DFT results

tetragonal Cr1 Pd1 V1 (P4/nmm, #129)
functional: DFT (r2SCAN)
formation energy from the elements: -0.11 eV/atom

tetragonal Mo2 Ni9 Zn1 (P4/mmm, #123)
functional: DFT (r2SCAN)
formation energy from the elements: -0.02 eV/atom

KVCl6 (F-43m)
functional: DFT (PBEsol)
formation energy from the elements: -1.28 eV/atom

tetragonal Ca2 Cu4 Ge3 Zn1 (P-4m2, #115)
functional: DFT (r2SCAN)
formation energy from the elements: -0.36 eV/atom

triclinic Ag1 Al2 Cu1 Te4 (P1, #1)
functional: vdW-DF3-opt1
remark: doubtful: it includes the strain energy of another functional's geometry
formation energy from the elements: -0.25 eV/atom

tetragonal F1 K5 Ni2 O4 (P4/nmm, #129)
functional: r2SCAN+U
formation energy from the elements: -1.56 eV/atom

Ta2Ti2Ru (I4/mmm)
functional: hybrid DFT (HSE06)
remark: doubtful: it includes the strain energy of another functional's geometry
formation energy from the elements: -0.23 eV/atom

Hf2TaBi (P4/mmm)
functional: DFT (r2SCAN)
formation energy from the elements: -0.09 eV/atom

monoclinic Br3 Cl1 Pb2 (C2/m, #12)
functional: r2SCAN+rVV10
formation energy from the elements: -1.13 eV/atom

PtPbF6 (R-3)
functional: hybrid DFT (HSE06)
formation energy from the elements: -1.89 eV/atom

tetragonal Hf2 Ni1 O6 (I4/mmm, #139)
functional: r2SCAN+U
formation energy from the elements: -2.50 eV/atom

trigonal As2 Cd1 Cu1 La1 (P3m1, #156)
functional: DFT (PBEsol)
formation energy from the elements: -0.65 eV/atom